DFT results

1. CsP7 (Pbcm): r2SCAN and r2SCAN+rVV10 static permittivity 8
2. HfSn2O6 (P-31m): LDA static permittivity 16
3. GaN (R3m), at a pressure of 7.5 GPa: PBEsol static permittivity 10; vs experiment: GaN (P63mc) at ambient pressure: static permittivity 8.9 (300 K)
4. SbSiTe3 (R-3): r2SCAN and r2SCAN+rVV10 static permittivity 33
5. dolomite CaMg(CO3)2 (R-3): r2SCAN static permittivity 7; vs experiment: static permittivity 8 (dolomite)
6. Cu2MnHfS4 (I-42m): r2SCAN and PBEsol+U static permittivity 11
7. Ca2SeF2 (P-3m1): PBEsol static permittivity 10
8. CuO (P42/mmc): r2SCAN and PBEsol+U static permittivity 11; vs experiment: CuO (melaconite, C2/c): static permittivity 18.1 (298 K)
9. WSn3O6 (C2/c): r2SCAN and r2SCAN+rVV10 static permittivity 28
10. SnGe2Te6 (C2/c): r2SCAN (remark: doubtful) static permittivity 14
11. Na2FeSO4F3 (P2_1/m): r2SCAN+U and HSE06 static permittivity 8
12. Cu4O3 (I4_1/amd): PBEsol+U static permittivity 9